Within MACE-MPA-0 (machine-learned potential), Fe3PdTe8 in C2/m is found to have a cell volume V (Z = 2) of 597.0 Å³. Within DFT-PBEsol, Au₂Bi₂Sn in No. 11 is found to have a unit-cell volume (Z = 2) of 260.0 Å³ and a volume per atom of 26.00 Å³. Within PET-OMAD-S (machine-learned potential), MoSi₄Ta₂Ti in No. 25 is found to have a volume of the unit cell of 120.1 Å³ and a number of formula units Z of 1. Within DFT-r2SCAN, Ni₂Si₂Zr in No. 139 is found to have a unit cell volume (Z = 2) of 135.7 Å³ and a volume per atom of 13.57 Å³.